Computed values

Formula, Space group, Case, Theory, Result
Mg2(SeO3)F2, No. 62, at 600 K, DFT-r2SCAN, lattice thermal conductivity 3.5 W/(m·K); isotopically pure lattice thermal conductivity 3.5 W/(m·K); lattice thermal conductivity at a grain size of 100 nm 2.9 W/(m·K); phonon thermal diffusivity 1.1 mm²/s; isochoric heat capacity Cv 3.27 MJ/(m³ K); heat-capacity-weighted relative anharmonic linewidth (% of phonon frequency) 3.5
ordered Cd0.5Zn0.5Te, No. 122, -, DFT-HSE06, computed band-gap energy 1.88 eV
BaMgAg2, No. 160, -, DFT-r2SCAN, main component V_zz of the EFG tensor at Ba -4.97 ×10²¹ V/m²; (V_xx − V_yy)/V_zz at the Ba site 0.00; magnitude of the Ba quadrupole coupling constant 28.4 MHz; highest pure quadrupole resonance frequency of barium 14.2 MHz; main component V_zz of the EFG tensor at Mg 2.23 ×10²¹ V/m²; (V_xx − V_yy)/V_zz at the Mg site 0.00
MnTaWO6, No. 102, -, DFT-r2SCAN, Néel temperature T_N 159 K; T_MFA 256 K; paramagnetic Curie temperature θ_p -43 K; magnon bandwidth 153 meV; max. magnon speed 8.5 km s⁻¹; minimum spin-wave velocity 6.1 km s⁻¹